First-principles data

## Cu$_{3}$H$_{2}$Mo$_{2}$O$_{10}$ [P$\bar{1}$]
r2SCAN+U results
volume of the conventional unit cell: 207.4 Å³
number of formula units Z: 1